Computed values

PBE predicts that WMo3N4 in P-6m2 has a cell volume V of 81.35 Å³, a number of formula units Z of 1 and a volume per atom of 10.17 Å³.